DFT results

compound & symmetry & case & theory & defect formation enthalpy with the Fermi energy at midgap [eV] \\
\hline
Sr2PO3N & Pnma, orthorhombic & V_N, in the growth that favours it most & r²SCAN with HSE06 band edges & 1.10 \\